First-principles data

According to DFT (r2SCAN), ZnPtMg (F-43m) has a cell volume V of 221.0 Å³, a number of atoms in the cell of 12 and a volume per atom of 18.42 Å³. At the PET-OMAD-S (machine-learned potential) level, Cd4Te3Se (P-43m) shows a cell volume V of 261.4 Å³ and a number of formula units Z of 1. According to PET-OMat-S (machine-learned potential), CuAuSrGe2 (I-4m2) has a cell volume V (Z = 2) of 205.6 Å³. According to RPBE, zinc-blende SiGe has a cell volume V of 180.7 Å³ and a number of formula units Z of 4. At the hybrid DFT (HSE06) level, Al2GaInN4 (C2/m) shows a cell volume V of 153.4 Å³, a number of formula units Z of 2 and a volume per atom of 9.590 Å³. According to DFT (r2SCAN), BaAgOH (P4/nmm) has a cell volume V of 128.6 Å³, a number of atoms in the cell of 8 and a volume per atom of 16.08 Å³. At the DFT (r2SCAN) level, IrLi2Na2O4 (C2/m) shows a cell volume V (Z = 2) of 200.3 Å³ and a volume per atom of 11.13 Å³. At the DFT-LDA level, LaMg2As2 (P-3m1) shows a cell volume V of 115.0 Å³ and a number of atoms in the cell of 5. According to DFT (PBEsol), trizinc diantimonide (C2/m) has a cell volume V of 487.1 Å³ and a number of formula units Z of 4. According to DFT (r2SCAN), Ag3Pt (C2/m) has a cell volume V (8 atoms) of 133.0 Å³. At the SevenNet-l3i5 (machine-learned potential) level, tetragonal LLTO (Ti2LaLiO6) shows a cell volume V of 118.5 Å³ and a number of formula units Z of 1. According to DFT (r2SCAN), Ga2In2As3P (P3m1) has a cell volume V of 199.4 Å³ and a number of formula units Z of 1. At the optB88-vdW level, CsGeB3O7 (Pna21) shows a cell volume V (48 atoms) of 656.6 Å³. According to DFT (r2SCAN), NbMn3Ba4O12 (R-3m) has a cell volume V (hexagonal axes, 60 atoms) of 796.2 Å³. At the GFN1-xTB (tight binding) level, HfTi3O8 (P-4m2) shows a cell volume V of 129.8 Å³ and a number of atoms in the cell of 12. According to DFT (PBEsol), AlGaSe3 (Cm) has a cell volume V of 442.3 Å³ and a number of formula units Z of 4. At the DFT (r2SCAN) level, W6NbTa (Imm2) shows a cell volume V (16 atoms) of 261.1 Å³. According to DFT (PBEsol), delta1-molybdenum mononitride has a cell volume V (2 atoms) of 19.83 Å³ and a volume per atom of 9.915 Å³. According to r2SCAN+rVV10, NbPS (Immm) has a cell volume V of 194.8 Å³ and a number of formula units Z of 4. According to SCAN+rVV10, tetragonal PdO (P42/mmc) has a cell volume V of 49.36 Å³ and a number of atoms in the cell of 4. At the DFT-LDA level, BiPbPt5 (I4/mmm) shows a cell volume V of 488.3 Å³ and a number of atoms in the cell of 28. At the GFN1-xTB (tight binding) level, ZnAg2Cl4 (I-42m) shows a cell volume V (Z = 2) of 402.0 Å³. According to DFT (r2SCAN), Sc4BBr3Cl2 (C2/m) has a cell volume V of 454.0 Å³ and a number of atoms in the cell of 20. At the DFT (r2SCAN) level, Zn3CuLa4 (P4/mmm) shows a cell volume V (Z = 1) of 207.2 Å³.